- amorphous Zn$_{14.3}$In$_{11}$Sn$_{9.8}$Al$_{5.7}$O$_{59.1}$: r2SCAN+rVV10 (remark: a learned potential made the glass) ρ 5.981 g cm⁻³, elastic modulus (E) 112.623 GPa, cation coordination number (mean) 5.049, avg. bond length 2.039 angstrom, energy of formation ΔE$_f$ -1.916 eV per atom
- Rb$_2$TlBiBr$_6$ (space group P2$_1$/c, No. 14): r2SCAN+rVV10 calculated energy gap 2.49 eV
- YZrPt$_2$ (space group P2$_1$/m, No. 11): DFT (r2SCAN) single-crystal elastic constant C11 182 GPa, single-crystal elastic constant C12 139 GPa, single-crystal elastic constant C13 117 GPa, single-crystal elastic constant C22 189 GPa, single-crystal elastic constant C23 102 GPa, single-crystal elastic constant C33 157 GPa
- ordered PbZr$_{0.6}$Ti$_{0.4}$O$_3$ (space group Cmm2, No. 35), n-type carriers: r2SCAN with spin–orbit coupling Seebeck coefficient at 300 K and a carrier concentration of 1e+18 cm⁻³ -579 uV/K, Seebeck coefficient at 300 K and a carrier concentration of 1e+19 cm⁻³ -381 uV/K, Seebeck coefficient at 300 K and a carrier concentration of 1e+20 cm⁻³ -188 uV/K, Seebeck coefficient at 300 K and a carrier concentration of 1e+21 cm⁻³ -51 uV/K
- Sr3In2Sn4 (space group C2/m): DFT (r2SCAN) number of 5p electrons per tin atom in filled states 3.2, E$_F$-referenced center of mass of the occupied Sn 5p partial DOS -1.67 eV
- Na$_2$LaBiTe$_4$ (space group P2/m, No. 10), substitutional strontium impurity at the lanthanum site (Sr$_\text{La}$), 1 out of 4: SevenNet-0 (machine-learned potential) substitution energy 0.68 eV
- Si2ON2 (space group Cmc21): DFT (LDA) ΔE$_f$ -1.97 eV per atom [measured: formation enthalpy = -887.5 kJ/mol, or -1.84 eV/atom (sinoite, 298.15 K)]
- LaPd$_2$Al$_2$ (space group P4/nmm, No. 129): DFT (r2SCAN) shortest Pd–Al distance 2.52 angstrom, shortest La–Pd distance 3.34 angstrom
- Na$_3$LiP$_2$O$_7$ (space group C222$_1$, No. 20): DFT (r2SCAN) maximum electro-optic figure of merit n³r/ε (ε along the field) 0.08 pm/V
- RbAlAsH (space group P6$_3$mc, No. 186): DFT (r2SCAN) electron effective mass m* 0.41 m₀
- As (space group R-3m, No. 166): DFT (r2SCAN) calculated minimum direct band gap 1.30 eV [measured: As (orthorhombic, Cmce): band gap = 0.3 eV (approximate, electrical gap, conductivity vs temperature)]
- ordered Cd$_{0.75}$Zn$_{0.25}$Se (space group P-43m, No. 215): r2SCAN+rVV10 average Bader volume per Cd atom 22.0 Å^3, average Bader volume per Zn atom 15.0 Å^3, average Bader volume per Se atom 33.4 Å^3
- Li4NBr (space group R-3m): DFT (r2SCAN) calculated minimum direct band gap 2.43 eV
- Y6IrI10(0 1 0) surface (space group P-1, no. 2), I-terminated, with I and Y beneath, from the bulk band edges: r2SCAN+rVV10 surface electron affinity (EA) 3.85 eV
- YAu$_2$ZnAl$_2$ (space group P-3m1, No. 164): DFT (r2SCAN) ΔE$_f$ -0.59 eV per atom
- ordered ZnGa$_{1.5}$Al$_{0.5}$ (space group P2$_1$/m, No. 11): DFT (r2SCAN) plasma energy 5.24 eV, root mean square (RMS) electron velocity on the Fermi surface 9.16 ×10⁵ m/s, ρ$_{0λ}$ product 17.7 ×10⁻¹⁶ Ω m², ω$_p$,min 3.53 eV, ω$_p$,max 6.02 eV, product of bulk resistivity and mean free path (ρ$_{0λ}$) along the optimal axis 13.3 ×10⁻¹⁶ Ω m²